{"compound": "orthorhombic ordered ZnGa0.5Al2.5", "space_group": "No. 63", "method": "DFT (r2SCAN)", "number of 3d electrons per zinc atom in filled states": 9.9, "centroid of the occupied Zn 3d PDOS (E_F = 0) [eV]": -7.97, "number of 4s electrons per gallium atom in filled states": 1.2, "centroid of the occupied Ga 4s PDOS (E_F = 0) [eV]": -6.33, "number of 4p electrons per gallium atom in filled states": 2.5, "centroid of the occupied Ga 4p PDOS (E_F = 0) [eV]": -3.97}